CoSi4 (P3121) by r2SCAN => ΔE_hull 167 meV atom⁻¹, energy of cohesion 4.75 eV/atom, total DOS at the Fermi energy 0.29 per eV per atom, bare electronic specific heat coefficient γ 3.45 mJ/(mol K²), theoretical density 4.17 g/cm^3
Pd6AlSn2 (P-62m) by r2SCAN => ΔE_hull 4 meV atom⁻¹, energy of cohesion 4.48 eV/atom, total DOS at the Fermi energy 0.33 per eV per atom, bare electronic specific heat coefficient γ 7.02 mJ/(mol K²), theoretical density 10.25 g/cm^3, DFT+SOC formation energy -0.617 eV/atom
Rb7Au5H2 (Immm) by r2SCAN => ΔE_hull 53 meV atom⁻¹, energy of cohesion 2.18 eV/atom, total DOS at the Fermi energy 0.31 per eV per atom, bare electronic specific heat coefficient γ 10.1 mJ/(mol K²), theoretical density 5.72 g/cm^3, DFT+SOC formation energy -0.225 eV/atom
Cs2Mo3As3 (P-6m2) by r²SCAN+rVV10 => ΔE_hull 0.0 meV atom⁻¹, energy of cohesion 4.03 eV/atom, total DOS at the Fermi energy 0.35 per eV per atom, bare electronic specific heat coefficient γ 6.72 mJ/(mol K²), theoretical density 5.81 g/cm^3
Ba3Pt2Zn3 (Cmcm) by r2SCAN => ΔE_hull 20 meV atom⁻¹, energy of cohesion 3.33 eV/atom, total DOS at the Fermi energy 0.57 per eV per atom, bare electronic specific heat coefficient γ 10.80 mJ/(mol K²), theoretical density 7.33 g/cm^3, DFT+SOC formation energy -0.575 eV/atom
ZrMoZn (R-3m) by r2SCAN => ΔE_hull 84 meV atom⁻¹, energy of cohesion 4.43 eV/atom, total DOS at the Fermi energy 0.68 per eV per atom, bare electronic specific heat coefficient γ 4.83 mJ/(mol K²), theoretical density 7.96 g/cm^3
Hf2AsP (P63/mmc) by r2SCAN => ΔE_hull 0.0 meV atom⁻¹, energy of cohesion 6.10 eV/atom, total DOS at the Fermi energy 0.23 per eV per atom, bare electronic specific heat coefficient γ 2.20 mJ/(mol K²), theoretical density 10.27 g/cm^3, DFT+SOC formation energy -1.352 eV/atom
YMgGa (P63/mmc) by r2SCAN => ΔE_hull 61 meV atom⁻¹, energy of cohesion 3.41 eV/atom, total DOS at the Fermi energy 0.16 per eV per atom, bare electronic specific heat coefficient γ 1.14 mJ/(mol K²), theoretical density 4.59 g/cm^3
Hf2VCr3 (R-3m) by r2SCAN => ΔE_hull 55 meV atom⁻¹, energy of cohesion 4.59 eV/atom, total DOS at the Fermi energy 0.77 per eV per atom, bare electronic specific heat coefficient γ 10.92 mJ/(mol K²), theoretical density 10.04 g/cm^3, DFT+SOC formation energy 0.049 eV/atom
MnTh6Cl15 (Im-3m) by r²SCAN+rVV10 => ΔE_hull 31 meV atom⁻¹, energy of cohesion 4.96 eV/atom, total DOS at the Fermi energy 0.64 per eV per atom, bare electronic specific heat coefficient γ 33.0 mJ/(mol K²), theoretical density 4.86 g/cm^3, DFT+SOC formation energy -2.178 eV/atom
V2Ni21B6 (Fm-3m) by r2SCAN => ΔE_hull 6 meV atom⁻¹, energy of cohesion 5.24 eV/atom, total DOS at the Fermi energy 0.74 per eV per atom, bare electronic specific heat coefficient γ 50.8 mJ/(mol K²), theoretical density 8.40 g/cm^3
NbV3Mn4 (Pmmm) by r2SCAN => ΔE_hull 47 meV atom⁻¹, energy of cohesion 4.30 eV/atom, total DOS at the Fermi energy 0.59 per eV per atom, bare electronic specific heat coefficient γ 11.12 mJ/(mol K²), theoretical density 6.98 g/cm^3